| Crystal | Symmetry | Method | Result |
|---|---|---|---|
| SnTiSe4 | P-3m1 | PBE+D3(BJ) | conventional cell volume (Z = 2) 278.5 Å³; volume per atom 23.21 Å³ |
| TaNb2VN4 | R3m | DFT-PBE | unit cell volume (hexagonal axes) 247.8 Å³; number of atoms in the cell 24 |
| LuMnNi4 | P63mc | DFT (r2SCAN) | unit cell volume 159.0 Å³; number of formula units Z 2 |
| Sr3Zn2P4 | C2/m | DFT (LDA) | unit cell volume 387.0 Å³; number of atoms in the cell 18 |
| MgHgZn2Se2S2 | Cm | PET-OMat-S+D3(BJ) (machine-learned potential) | unit cell volume 372.4 Å³; number of atoms in the cell 16 |
| CdZn3S2Te2 | P3m1 | hybrid DFT (HSE06) | cell volume 206.4 Å³; number of formula units Z 1 |
| beta-strontium cyanamide | - | DFT-PBEsol | cell volume V (hexagonal axes, 12 atoms) 202.3 Å³ |
| LaPt3Ga4 | P4/mmm | DFT (r2SCAN) | unit cell volume 151.4 Å³; number of atoms in the cell 8 |
| Ba2SeTe | P4/mmm | MS0 | conventional cell volume 162.8 Å³; number of formula units Z 1; volume per atom 40.69 Å³ |
| AuCuGa2TeSe3 | Cm | DFT-PBEsol | unit cell volume (Z = 2) 385.1 Å³; volume per atom 24.07 Å³ |
| germanium carbide | R-3m | GFN1-xTB (tight binding) | conventional cell volume (hexagonal axes, Z = 6) 155.0 Å³ |
| InGaAl2N4 | Pm | DFT-PBEsol | unit cell volume 94.60 Å³; number of atoms in the cell 8 |
| vanadium(V) oxide | Pmmn | PBE0 | cell volume 192.9 Å³; number of atoms in the cell 14; volume per atom 13.78 Å³ |
| Hf3Cr3Si3H2 | Pmmn | DFT (r2SCAN) | cell volume V (Z = 2) 292.6 Å³ |
| PaPd5Hg2 | P4/mmm | DFT (r2SCAN) | unit cell volume 140.8 Å³; number of formula units Z 1; volume per atom 17.60 Å³ |
| Cu3Al | P6_3/mmc | DFT (r2SCAN) | unit-cell volume (8 atoms) 96.48 Å³ |